With DFT-r2SCAN, we obtain for Sr3MgNb2O9 [P-3m1, #164] an energy of formation of -3.2 eV/atom.

With DFT-r2SCAN, we obtain for TaVO5 [I4mm, #107] a calculated band gap of 0.4 eV.

With DFT-r2SCAN, we obtain for Ni2Si [P-62m, #189] a density of 7.51 g/cm³, an energy above competing phases of -37 meV/atom, a cohesive energy of 5.18 eV/atom and a states at Fermi level of 0.30 per eV per atom. As measured, Ni2Si (Pnma) has a density of 7.2 g/cm³ (290 K).

With r²SCAN+rVV10, we obtain for NaSrGaH6 [F-43m, #216] a density of 2.29 g/cm³, an energy above competing phases of 282 meV/atom and a cohesive energy of 2.29 eV/atom.

Calculations on Ba2LuO3F [P4/nmm, #129] with HSEsol yield a calculated least direct gap of 4.74 eV, a density of 7.01 g/cm³ and an energy above competing phases of -11 meV/atom.

Calculations on rhombohedral GeTe ((0001) biaxial strain, ε = +0.75%) with DFT-r2SCAN yield a lattice constant a of 4.218 Å, a lattice constant c of 10.93 Å, a density of 5.923 g/cm³, a mean distance to the nearest neighbour of 2.827 Å, a shortest distance from Ge to its first shell of neighbours of 2.827 Å and a longest distance from Ge to its first shell of neighbours of 3.287 Å. When unstrained GeTe (R3m) is measured, the density is 6.14 g/cm³. When unstrained GeTe (rhombohedral, R3m) is measured, a = 4.156, c = 10.663 Å (hexagonal axes).

With DFT-r2SCAN, we obtain for Cs2InF5 [P4/mmm] an electronic permittivity of 2.04, a lowest optical vibration at Γ of 43 cm⁻¹ and a highest vibration at Γ, with the longitudinal shift of 519 cm⁻¹.

Calculations on K4TiMn2Sb4 [I-42m, #121] with r²SCAN+rVV10 yield a largest altermagnetic splitting of 0.81 eV, a mean altermagnetic splitting of 0.253 eV and a lead of the best altermagnetic order over the best other of 0.6 meV per magnetic atom.